Calculated properties

Formula; Symmetry; Theory; Result
Zr₃Co; Cmcm, No. 63; MS-B86bl; computed band gap E_g 0.00 eV
Mg₆RhIr₂; P-3m1, No. 164; r²SCAN; "small-sphere absorption in water over the 400–700 nm range 22 μm²/μm³; small-sphere absorption in water over the 700–1350 nm range 5.6 μm²/μm³"